Computed values

[HSE06] CaSrF2 (R-3m, rhombohedral): volume of the unit cell (hexagonal axes) = 273.0 Å³, number of formula units Z = 3, volume per atom = 22.75 Å³
[LDA] Rb2PoBr6 (I4/m, tetragonal): cell volume V = 591.7 Å³, number of atoms in the cell = 18
[r²SCAN] Sc2Ni2Cl (R-3m, rhombohedral): unit-cell volume (hexagonal axes) = 273.4 Å³, number of atoms in the cell = 15
[PBE] CaMoPt (F-43m, cubic): unit cell volume = 264.7 Å³, number of formula units Z = 4
[r2SCAN-L] Pd2AuGaSn (P3m1): unit cell volume (5 atoms) = 94.29 Å³
[BLYP] RbHg2AsSe (I-4m2): unit cell volume = 388.6 Å³, number of atoms in the cell = 10, volume per atom = 38.86 Å³
[r2SCANh] La9Ta2PoO21 (C2/m, monoclinic): conventional cell volume (Z = 4) = 2018 Å³, volume per atom = 15.29 Å³
[r²SCAN] Ta2Mo3C2N3 (P-6m2, hexagonal): unit-cell volume (10 atoms) = 105.4 Å³